Calculated properties

Calculations on monoclinic Zr2Ta2S6TeSe (Cm, no. 8) with HSE06 yield a conventional cell volume of 596.1 Å³ and a number of formula units Z of 2.